First-principles data

With DFT (LDA), we obtain for CuAu-type GaCuSe2 a cell volume V (Z = 1) of 83.89 Å³.
Calculations on InCu5Si2Se8 (P1) with r2SCANh yield a cell volume V of 1038 Å³ and a number of atoms in the cell of 48.
Calculations on hexagonal-diamond Ge (P63/mmc) with DFT-PBE yield a cell volume V of 96.22 Å³ and a number of atoms in the cell of 4.
Calculations on Mn2TaNbO8 (P2) with DFT-PBEsol yield a cell volume V of 128.6 Å³ and a number of atoms in the cell of 12.
Calculations on Cu4La2P3 (I-4m2) with MACE-MPA-0 (machine-learned potential) yield a cell volume V (Z = 2) of 319.4 Å³.
Calculations on CuNpRbS3 (Cmcm) with DFT-PBEsol yield a cell volume V (24 atoms) of 566.9 Å³.
With r2SCAN+rVV10, we obtain for SnCoTiLi (F-43m) a cell volume V (Z = 4) of 221.1 Å³ and a volume per atom of 13.82 Å³.
With r2SCAN+rVV10, we obtain for MnSn2Te4 (C2/m) a cell volume V of 420.4 Å³ and a number of atoms in the cell of 14.
Calculations on V3SnC2 (P63/mmc) with PET-MAD-S 1.6 (machine-learned potential) yield a cell volume V of 141.5 Å³ and a number of atoms in the cell of 12.
With DFT-r2SCAN, we obtain for In5P2AsN2 (Cm) a cell volume V of 431.7 Å³ and a number of formula units Z of 2.
With r2SCAN+rVV10, we obtain for PbZr4C2 (Cmcm) a cell volume V of 489.7 Å³ and a number of formula units Z of 4.
With DFT-PBE, we obtain for TlKO (C2/m) a cell volume V (12 atoms) of 297.8 Å³.
With DFT (LDA), we obtain for SnSi2C3 (Imm2) a cell volume V of 140.6 Å³ and a number of formula units Z of 2.
Calculations on GaLiCs2Cl6 (P-3m1) with DFT-r2SCAN yield a cell volume V (Z = 1) of 276.3 Å³.
With DFT-PBEsol, we obtain for WVC2 (Imm2) a cell volume V (8 atoms) of 77.75 Å³.
With DFT-r2SCAN, we obtain for CaLaInBr6 (P-6) a cell volume V (Z = 1) of 268.7 Å³.